First-principles data

Cu2CdSnS2Te2 [Fmm2], at 0.5 GPa by r²SCAN → longest distance from Sn to its first shell of neighbours 2.739 Å, change in volume -0.851 %
CaSnO3 [Cmcm], -1% uniaxial strain along [100] by r²SCAN → longest distance from Sn to its first shell of neighbours 2.098 Å, mean transverse strain 0.162 %